## orthorhombic Sr4BiMoH4 (#65)
BEEF-vdW results
DOS near E_F (about ±0.4 eV): 0.249 states/eV per atom
spin polarisation of the electronic states near the Fermi level: 6.35 %
largest atomic spin magnetic moment: 3.632 μB

## Rh3PtAl4 (P4/mmm)
DFT-r2SCAN results
ρ_calc: 9.397 g/cc
mean distance to the closest neighbouring atom: 2.588 Å
lattice parameter along the a axis: 3.033 Å
c-axis lattice parameter: 11.75 Å
average Pt-site bond length (8 nearest neighbors): 2.626 Å

## Mg3Zn3In8 (Immm)
DFT-r2SCAN results
mean Bader effective charge Q_B of Mg: 1.43 e
mean Bader effective charge Q_B of Zn: -0.35 e
mean Bader effective charge Q_B of In: -0.41 e

## trigonal Co2Ga3 (#164)
DFT (LDA) results
formation energy per atom: -0.36 eV/atom